hexagonal yttrium oxysulphide
functional: the study of doping limits (r2SCAN, against HSE06's band edges)
CBM energy minus n-type Fermi-level pinning energy: -0.65 eV
p-type dopability limit above the valence band edge: 0.28 eV